DFT results

compound, space group, measured, functional, remark, formation energy per atom [eV per atom]
wolframite-type MgMoO4, P2/c, MgMoO4 (C2/m): formation enthalpy -329.9 kcal/mol (298 K), r2SCANh, -, -2.46
tetragonal Co2In2Sr, "I4/mmm, #139", -, DFT (r2SCAN), -, 0.11
orthorhombic AlCuMg2Pd2Y3, "Amm2, #38", -, DFT (r2SCAN), -, -0.61
triclinic CdMn2O6U, "P1, #1", -, r2SCAN+U+rVV10, -, -2.40
TlCeCdBr6, P-31c, -, r2SCAN+U, -, -1.55
C20H18N2O8, P-1, -, r2SCAN+rVV10, -, -0.35
monoclinic Nb2O13Se4, "Pc, #7", -, DFT (r2SCAN), -, -1.53
tetragonal AuLaSb2, "P4/nmm, #129", -, vdW-DF3-opt2, -, -0.79
triclinic As4Cu6S12Zn3, "P1, #1", -, DFT (r2SCAN), -, -0.43
TeSe, F-43m, -, PET-OMAD-S (machine-learned potential), -, 0.52
trigonal ordered Sn0.25Ge0.75O2, "P3_221, #154", -, DFT (r2SCAN), -, -1.69
MnFePd3Ni3, C2/m, -, DFT (r2SCAN), -, -0.17
MgHg2Zn3O6, P3m1, -, DFT (r2SCAN), -, -1.32
cubic O4Pt3Sr, "Pm-3n, #223", -, DFT (r2SCAN), -, -1.21
tetragonal CrCuFePtW4, "P4/nmm, #129", -, DFT (r2SCAN), -, 0.01
trigonal Ni3Pt2Sn4, "P3m1, #156", -, DFT (r2SCAN), -, -0.35
hexagonal As2BiHf4P, "P-6m2, #187", -, DFT (r2SCAN), -, -0.96
tetragonal ordered PtSe0.5S0.5, "P4_2, #77", -, SCAN, doubtful: it includes the strain energy of another functional's geometry, -0.43
tetragonal AuCuLi4Sb2, "P-4m2, #115", -, DFT (r2SCAN), -, -0.53
K3In2I5, C2/m, -, DFT (PBEsol), -, -1.19
trigonal Hg2S3Te3Zn4, "P3m1, #156", -, SG4, -, -0.32
tetragonal Cr2MnZn, "P4mm, #99", -, DFT (r2SCAN), -, -0.01
MoIr5, Cmmm, -, DFT (r2SCAN), -, -0.22
monoclinic C4H4N6Te5, "P2_1/c, #14", -, r2SCAN+D3(BJ), -, 0.11